Ca9In2O12 in P1, ion: Ca, by: vacancy, directions: 1 by a learned potential (on structures that it relaxed and DFT didn't) => migration barrier for Ca by vacancies along the easiest path, by a learned potential 1.13 eV